crystal; space group; theory; E above hull [meV atom⁻¹]; E_coh [eV/atom]; density [g/cm³]; energy of formation including the spin-orbit interaction [eV/atom]
Bi1 F6 Hg1 Na1; P3, #143; r2SCAN; 0.0; 3.40; 7.74; -2.311